| Compound | Space group | Method | Intrinsic resistivity at 300 K [μΩ cm] |
|---|---|---|---|
| BiPm2I2 | R-3m, No. 166 | DFT (r2SCAN) | 51.4 |